Simulation summary

| crystal | symmetry | functional | cohesive energy correction ΔE_coh from diffusion quantum Monte Carlo [eV per atom] |
|---|---|---|---|
| B4O5S | C2, monoclinic | diffusion Monte Carlo on cohesion (with LDA's fixed nodes, against r2SCAN+rVV10) | -0.10 |